{"compound": "lead aluminum zirconium oxide (PbAl2ZrO6)", "space_group": "No. 164", "method": "r2SCAN+rVV10", "cell volume V [Å³]": 121.2, "number of atoms in the cell": 10}
{"compound": "sanguite (KCuCl3)", "method": "r2SCAN+rVV10", "cell volume V (Z = 4) [Å³]": 463.4, "volume per atom [Å³]": 23.17}
{"compound": "CsGaS2-mC16", "method": "r²SCAN", "cell volume V [Å³]": 503.2, "number of formula units Z": 4}
{"compound": "cesium thallium uranium telluride (CsTlUTe3)", "space_group": "No. 11", "method": "r2SCAN+rVV10", "cell volume V [Å³]": 479.8, "number of atoms in the cell": 12, "volume per atom [Å³]": 39.98}